Calculated properties

crystal  symmetry  case  functional  frequency below which heat is carried (50%) [cm-1]  frequency below which heat is carried (90%) [cm-1]
Cd4Te3Se  P-43m, cubic  T/K = 300  r2SCAN+rVV10  22  64
rubidium holmium sulfide (RbHoS2)  R-3m, rhombohedral  T/K = 600  r2SCAN+rVV10  56  107